## CaSn7 (Fm-3m)
r²SCAN results
plasma frequency: 5.41 eV
rms Fermi velocity: 8.43 ×10⁵ m/s
resistivity times mean free path: 15.2 ×10⁻¹⁶ Ω m²

## La4CoO8 (C2/c)
r2SCAN+U results
magnetisation: 0.064 T

## MgV6O5F19 (P1)
r2SCAN+U+rVV10 results
electron mass within layers: 9.9 m_e
electron density of states mass: 12 m_e
effective density of conduction states at 300 K: 1.1e+21 per cm³
distance to the next conduction band of its spin: 0.00 eV
hole mass: 12 m_e
hole mass within layers: 7.7 m_e

## MgPSe2S (C2/m)
r2SCAN+rVV10 results
mean Bader charge (Mg): 1.68 e
mean Bader charge (P): 0.70 e
mean Bader charge (Se): -0.69 e
mean Bader charge (S): -1.00 e

## RbK2H2F (I4/mmm)
GGA-PBEsol results
hole mass (harmonic mean over directions): 1.316 m_e
shear modulus (Hill average): 12.34 GPa
Young's modulus (Hill average): 30.42 GPa
elastic constant C11: 35.37 GPa
elastic constant C12: 14.63 GPa

## FrSr2Ta3O10 (P4/mmm)
r²SCAN results
energy above hull: 0.0 meV/atom
density: 7.55 g/cm³
formation energy with spin-orbit coupling: -3.178 eV/atom

## Cs3PbHg2F9 (P-3m1)
r²SCAN results
calculated least direct gap: 2.80 eV
calculated band gap with spin-orbit coupling: 1.66 eV

## LaMg4Pd2 (Cmmm)
r²SCAN results
interband ε2 (3 eV): 8.3
interband ε2 (5 eV): 3.5

## cubic CsSrCl3 (Pm-3m), electrons
r2SCAN + spin-orbit coupling results
highest power factor over relaxation time (300 K): 2.7 ×10¹⁰ W/(m K² s)
highest power factor over relaxation time (600 K): 7.5 ×10¹⁰ W/(m K² s)
highest power factor over relaxation time (900 K): 14 ×10¹⁰ W/(m K² s)

## K2NaPaTe4 (P2/m)
r2SCAN+rVV10 shifted to the HSE06 gap results
calculated onset above band gap: 0.23 eV
onset of direct absorption at 10 per μm: 2.09 eV
direct absorption at 589 nm: 11 per μm
efficiency of an ideal solar cell 0.5 μm thick by direct absorption: 21.9 %

## Li2MnSnCl8 (P2/m)
r2SCAN+U+rVV10 results
volume: 22 Å³/atom

## Cs2CuCl4 (Pnma)
HSE results
calculated band gap: 2.5 eV

## Ba2IrPtGe (P4/nmm)
r²SCAN results
interband ε2 (3 eV): 14
interband ε2 (5 eV): 6.1

## FeGa2 (Fddd)
GGA-PBEsol results
volume: 13 Å³/atom

## Sr2Au5Ga4 (Fmmm)
r²SCAN results
volume: 22 Å³/atom

## RuCrSb2 (Pmc21)
SevenNet-0 (machine-learned potential) results
shear modulus (Hill average): 29.52 GPa
Young's modulus (Hill average): 79.12 GPa
Poisson's ratio (Hill average): 0.340
longitudinal speed of sound in a polycrystal: 3.727 km/s
transverse speed of sound in a polycrystal: 1.834 km/s
elastic Debye temperature: 230.8 K

## DyFeO3 orthoferrite
r2SCAN+U results
remark: 4f moments left out
log moment slope with log volume: 0.12
hydrostatic bulk modulus: 197 GPa

## X2-Lu2SiO5 (C2/c), Zr on Lu's site, site 8f at 0.14 0.12 0.84, in the growth that favours it most
r2SCAN with HSE06 band edges results
formation energy with Fermi level in mid gap: -0.75 eV

## In4Ga3P3Sb4 (P1), Mg substituting for In (site 2 of 4), 1 in 8
r2SCAN+rVV10+SOC results
remark: doubtful: it includes the strain energy of another functional's geometry
substitution energy: 0.0 eV

## melt-quenched amorphous Al2HfO5, point defect Co_Al, site-to-site average
HSE results
remark: this method missed its lab check; a learned potential made the glass; only 2 of 6 sites gave a value
vertical level above valence band (charge -1 to -2): 6.27 eV
vertical level below conduction band (charge -1 to -2): -0.33 eV

## melt-quenched amorphous Se-Sb-As-P (23 at.% Sb, 17 at.% As and 9 at.% P, balance Se)
r2SCAN+rVV10 results
remark: a learned potential made the glass
mean Born charge (As): 1.18 e
mean Born charge (P): 0.59 e
mean Born charge (Sb): 3.03 e
mean Born charge (Se): -1.93 e

## BeRe2O8 (P-3m1)
r2SCAN + spin-orbit coupling results
r2SCAN gap with the coupling: 4.10 eV

## Ti5Zn2Al (I4/mmm), Nb substituting for Ti (next to 4 Al and 8 Ti), 1 in 20
GGA-PBEsol results
remark: doubtful: it relaxed to a cell whose proportions differ from the given one's by over 8%
density of states within about 0.4 eV of the Fermi level: 1.010 states/eV per atom

## GaCr4S8 (F-43m)
r²SCAN results
depth of absorption at 30.4 nm by TDDFT: 104.2 nm
depth of absorption at 58.4 nm by TDDFT: 11.7 nm
reflectance at 30.4 nm by TDDFT: 0.17 %
reflectance at 58.4 nm by TDDFT: 17.1 %

## SrLaMgNbO6 (I-4)
HSE results
calculated least direct gap: 5.19 eV
calculated band gap with spin-orbit coupling: 5.15 eV

## Ba6Ru2ON6 (R-3)
HSE results
sizes of the largest moments within atomic spheres (Ru): 0.71 μB
sizes of the largest moments within atomic spheres (N): 0.16 μB

## Ti5Si (R32), at 5 GPa
GGA-PBEsol results
density of states within about 0.2 eV of the Fermi level: 0.918 states/eV per atom

## largely disordered PbRu on amorphous ZrO2 with 4.5 O/nm² between them
r2SCAN with HSE06 band edges results
remark: a learned potential made the glass; doubtful
hole barrier: 3.285 eV

## ZrPd3Au3 (P63/m)
r²SCAN results
interband ε2 (3 eV): 16
interband ε2 (5 eV): 8.2

## Ta2CTe2 (R-3m)
r2SCAN+rVV10 results
mean interband ε2 from 800 to 2500 nm: 22

## Ag2CdGeTe4 (I-4)
HSE results
complexity factor of the electrons in HSE06: 0.8
electron mass in HSE06, in the lightest direction: 0.09 mₑ
electron mass in HSE06, in the heaviest direction: 0.09 mₑ
least vertical distance from the electrons' band to the next, near its edge, in HSE06: 1.48 eV
assured complexity factor of the electrons in HSE06: 0.8
assured density-of-states mass of the electrons in HSE06: 0.08 mₑ

## Fe3Pd5 (P4/mmm)
MS0 results
density of states within about 0.2 eV of the Fermi level: 0.579 states/eV per atom
spin polarisation near the Fermi level: -50.13 %
largest spin moment on one atom: 3.221 μB